{"formula": "FePt8", "sg": "No. 139", "xc": "DFT-r2SCAN", "minimum plasma frequency over all directions [eV]": 6.19, "maximum directional plasma frequency ωp,max [eV]": 6.59, "ωp,a [eV]": 6.19, "plasma frequency ωp along b [eV]": 6.19, "c-axis plasma frequency [eV]": 6.59, "Fermi velocity (RMS average) [10⁵ m/s]": 5.26}